Calculated properties

Crystal & Symmetry & System & Theory & Remark & Calculated E_gap [eV] & observed \\
\hline
tetragonal cesium rubidium calcium chloride Cs2RbCa2Cl7 & #139 & - & HSE & - & 6.49 & - \\
Pd5Au & C2/m & (100) surface, 9.0 Å film & AM05 & - & 0.00 & - \\
tetragonal Pt2Si & - & +3.6% shear deformation between [110] and [001] & optB88-vdW & - & 0.00 & - \\
monoclinic calcium ruthenium oxide Ca3Ru2O7 & #13 & - & HSE & - & 0.17 & - \\
monoclinic BaY4Si5O17 & #11 & - & HSE & - & 6.64 & - \\
orthorhombic indium fluoride InF3 & #62 & - & r²SCAN & - & 5.14 & InF3 (R-3c): band gap = 8.2 eV \\
monoclinic Bi2S2Te & #12 & under uniaxial strain of -0.75% in the [100] direction & rev-vdW-DF2 & - & 0.91 & - \\
In4AsPSb2 & I-4 & +1% uniaxial strain along [001] & HSE & - & 0.51 & - \\
trigonal YBiTeO6 & #163 & - & HSE & - & 3.46 & - \\
monoclinic bismuth indium oxide Bi5In2O12 & #12 & - & HSE & - & 0.00 & - \\
monoclinic potassium holmium bismuth sulfide K2HoBiS4 & #10 & - & HSE & 4f levels left out & 2.84 & - \\
orthorhombic copper nickel sulfide Cu5NiS4 & #59 & - & HSE & - & 0.00 & - \\
Zr2InN & P63/mmc & - & GGA-PBEsol & - & 0.00 & - \\
rhombohedral magnesium osmium molybdenum oxide Mg23OsMo8O48 & #146 & - & HSE & - & 2.52 & - \\
monoclinic Tl3As2Br9 & #8 & - & HSE & - & 2.50 & - \\
hexagonal SrCaNI & #187 & - & HSE & - & 3.07 & - \\